Calculated properties

1. MgRh2TiO6 [R3]: r2SCAN+U, quasi-harmonic to first order mean linear thermal expansivity α (r2SCAN+U, T = 300 K) 5.9 ppm/K, mean linear thermal expansion coefficient from 300 to 1000 K calculated with r2SCAN+U 7.5 ppm/K, average Grüneisen parameter at 300 K (r2SCAN+U) 1.28, isochoric thermal pressure coefficient γ_V at 300 K from r2SCAN with a Hubbard U correction 3.76 MPa/K